First-principles data

compound; symmetry; system; functional; remark; result; measured
amorphous Bi0.65Ta0.22W0.13O1.915; -; -; r2SCAN+rVV10; "a learned potential made the glass; this method failed its lab check; its conductivities tend to be low"; "κAF(100 K) 0.282 W/mK; κAF(150 K) 0.370 W/mK; κAF(200 K) 0.434 W/mK; κAF(250 K) 0.479 W/mK; κAF(400 K) 0.552 W/mK; κAF(500 K) 0.575 W/mK"; -
copper aluminum sulfide; P-4m2; antisite Cu on the Al sublattice, in the growth that favours it most; r2SCAN with HSE06 band edges; -; formation energy E_f of the defect with charge -2 for a Fermi level at the top of the valence band 2.81 eV; -
La2ZrN3; P-3m1; -; PET-OMAD-S (machine-learned potential); -; frequency of the lowest Γ-point optical mode (negative values denote imaginary frequencies) 59.50 cm^-1; -
chalcopyrite-ordered In0.5Ga0.5As; -; at 300 K; r2SCAN+rVV10; -; "phonon frequency below which 50% of the heat is carried 39 cm^-1; phonon frequency below which 90% of the heat is carried 102 cm^-1"; -
Y4CoRh; C2/c; -; r2SCAN; -; "Js 0.014 T; spin polarization ratio at the Fermi level -8 %"; -
ordered MgTe0.8S0.2; I-4m2; electron carriers; r2SCAN+SOC; -; "maximum PF/τ at room temperature with a Seebeck coefficient of at least 100 μV/K in magnitude 2.0 ×10¹⁰ W/(m K² s); maximum PF/τ at 600 K with a Seebeck coefficient of at least 100 μV/K in magnitude 5.2 ×10¹⁰ W/(m K² s); maximum PF/τ at 900 K with a Seebeck coefficient of at least 100 μV/K in magnitude 13 ×10¹⁰ W/(m K² s)"; -
SrPtZn2; Pnma; -; r2SCAN; -; "11 component of the elastic stiffness tensor in Voigt notation 121 GPa; 12 component of the elastic stiffness tensor in Voigt notation 59.3 GPa; 13 component of the elastic stiffness tensor in Voigt notation 59.8 GPa; 22 component of the elastic stiffness tensor in Voigt notation 117 GPa; 23 component of the elastic stiffness tensor in Voigt notation 70.1 GPa; 33 component of the elastic stiffness tensor in Voigt notation 96.3 GPa"; -
Nb2Mn3Zn; P63/mmc; -; r2SCAN; -; "crystal density 7.76 g/cc; energy relative to competing phases 30 meV per atom; energy of cohesion 4.07 eV per atom; DOS at the Fermi level 0.72 per eV per atom"; -
Na3MnO4; I-42m; -; PBEsol+SOC; -; "largest atomic spin magnetic moment 1.597 μB; maximum absolute local orbital moment 0.030 μB"; -
Au3VSSe3; R3m; on the lattice of Ag3VSSe3; PET-OMAD-S+D3(BJ) (machine-learned potential); -; frequency of the lowest Γ-point optical mode (negative values denote imaginary frequencies) 27.09 cm^-1; -
B1 lithium fluoride; -; on the r2SCAN structure; r2SCAN with independent particles and G0W0's gap; -; electronic dielectric constant 1.80; electronic permittivity 1.9 (from n squared)
niobium sesquioxide(001); C2/c; terminated by Nb over 3 O; r2SCAN; -; mean in-plane tensile surface stress 0.8 N/m; -
Cs3Ag2F9; P-3m1; -; HSE06; -; theoretical bandgap 2.89 eV; -
K2PuSnTe4; P2/m; -; r2SCAN+rVV10; -; "number of 3p electrons per potassium atom in filled states 6.0; mean energy of the filled potassium 3p states measured from the Fermi level -14.21 eV; number of 6d electrons per plutonium atom in filled states 2.2; number of 5f electrons per plutonium atom in filled states 5.3; mean energy of the filled plutonium 5f states measured from the Fermi level -0.92 eV; number of 5s electrons per tin atom in filled states 1.7"; -
Li4ScIn3Si8O24; P2; -; r2SCAN; -; mean atomic volume 11.2 Å³ per atom; -
Sc5Rh2Pt; I4/mcm; -; r2SCAN; -; "unscreened plasma energy of the conduction electrons 2.26 eV; lowest principal unscreened plasma frequency 1.79 eV; lowest plasmon excitation energy 10.99 eV; plasmonic FOM (−Re ε/Im ε) at 633 nm 0.05; absorptance averaged over the solar spectrum in the opaque limit 43 %; visible light transmittance of a 10 nm film 26 %"; -
Y3C2(11-20); R-3m; 7.2 Å film; vdW-DF3-opt2; doubtful: it includes the strain energy of another functional's geometry; specific surface energy 1.50 J/m^2; -
In2Si2O7; Fd-3m; +1% biaxial strain in the (001) plane; HSE06; -; "crystal density 6.245 g/cc; average nearest-neighbour interatomic distance 1.868 Å; shortest Si nearest-neighbour distance 1.797 Å; longest Si–neighbour distance in the first coordination sphere 1.814 Å; εzz (z normal to the (001) plane) -0.689 %"; unstrained In2Si2O7 (C2/m): density 5112 kg/m³
cubic TiN (100)/orthorhombic OsP2 (101); -; -; r2SCAN+rVV10 with HSE06 band edges; this method failed a lab check: a barrier's change between two metals on one substrate; "n-type Schottky barrier 0.908 eV; p-type Schottky barrier 0.468 eV"; -
Ca2Pd2Au5In; P4/mbm; -; r2SCAN; -; "average Ca Bader charge 1.45 e; average Pd Bader charge -0.34 e; average Au Bader charge -0.57 e; average In Bader charge 0.63 e"; -
ZrAuZn4(0001); P6/mmm; -; RPBE; on (0001), C next to Au, O to Zn; "activation barrier Ea for dissociating gaseous CO2 on the surface, calculated with the RPBE functional 1.827 eV; transition-state energy ETS for dissociative adsorption of CO2 with the RPBE functional 1.83 eV"; -
In2GeS(101); I-42d; -; r2SCAN; -; specific surface energy 0.62 J/m^2; -
CdIr2S4; Fd-3m; -; r2SCAN; -; "mean Cd Bader volume 21.2 Å³; mean Ir Bader volume 16.1 Å³; mean S Bader volume 20.1 Å³"; -
RuCu3Zn4; P4/mmm; neutral Zn vacancy, 32-atom cell, from the pure elements; r2SCAN; -; defect formation enthalpy ΔHf 1.52 eV; -
AlVO4-type AlPO4; P-1; -; r2SCAN; -; "distance to the convex hull 39 meV per atom; energy of cohesion 5.88 eV per atom; crystal density 3.30 g/cc"; AlPO4 (berlinite, hexagonal, P3121): density 2.618 g/cm³ (X-ray)
Ti2N (111) (anti-rutile type)/TiAl (101) interface; -; -; r2SCAN+rVV10; -; "ideal work of separation 3.14 J/m^2; work of adhesion Wad (at most 2γ_metal) 3.14 J/m^2; contact angle θ 57.8 degrees; interfacial separation 2.25 Å"; -
Sc5ZrP6; C2/m; neutral antisite Sc on the P sublattice (site 2 of 2), 36-atom cell; r2SCAN; -; near-Fermi-level density of states (DOS, window half-width ≈ 0.4 eV) 0.345 states/eV per atom; -
MnFe3Co4; Im-3m; -; r2SCAN; -; "ε1 at 633 nm -0.06; dielectric loss factor ε″ at 633 nm wavelength 23"; -
Ta6Mo5Cr; Immm; -; r2SCAN; -; "nearest-neighbour bond length d(Ta–Mo) 2.75 Å; nearest-neighbour bond length d(Ta–Cr) 2.79 Å"; -
C2/c BiO2(100) on P42/mbc SeO2(100); -; -; r2SCAN+rVV10; -; "ideal work of separation 0.17 J/m^2; smallest cross-interface atomic separation 3.00 Å; interface dipole (ID) -0.29 eV"; -
rutile-type ZrO2; P42/mnm; at 8 GPa; rigid-ion Morse (force field); -; frequency of the lowest Γ-point optical mode (negative values denote imaginary frequencies) 109.4 cm^-1; -
tetragonal NbAs (101)/defect chalcopyrite ZnAl2Te4 (100) junction; -; -; r2SCAN+rVV10; this method failed a lab check: work of separation; ideal work of separation 1.25 J/m^2; -